## hexagonal AcAuSi in No. 194
DFT (r2SCAN) results
E above hull: 0.0 meV atom⁻¹
atomization energy per atom: 4.77 eV atom⁻¹
total DOS at the Fermi energy: 0.30 per eV per atom
γ_band: 2.10 mJ/(mol K²)
volumetric mass density: 9.91 g/cm3
E_form (SOC): -0.922 eV atom⁻¹

## rock salt chromium nitride (CrN) in No. 225, (0 0 1) facet, 4.1 Å thick film
PBEsol+DMFT results
remark: not the ground state
γ: 17.846 mJ/(mol K²)

## orthorhombic Mg6Zn2Ga in No. 71
DFT (r2SCAN) results
E above hull: 38 meV atom⁻¹
atomization energy per atom: 1.86 eV atom⁻¹
total DOS at the Fermi energy: 0.33 per eV per atom
γ_band: 7.02 mJ/(mol K²)
volumetric mass density: 3.22 g/cm3

## monoclinic Ba3CrZr2O9 in No. 12
r²SCAN+U results
phonon entropy Sph(50 K): 24 J/(mol K)
phonon entropy Sph(100 K): 90 J/(mol K)
phonon entropy Sph(200 K): 231 J/(mol K)
phonon entropy Sph(298 K): 344 J/(mol K)
phonon entropy Sph(600 K): 578 J/(mol K)
phonon entropy Sph(1000 K): 762 J/(mol K)